DFT results

According to DFT (r2SCAN), the Y-Au compound YAu8 (I4/mmm) has a L* value of 85, a redness (a*) of 0.00, a CIELAB b* of 26 and a colour coordinate C* (CIELAB) of 26.
According to DFT (r2SCAN), B2 YTl has a calculated Eg^SOC of 0.00 eV.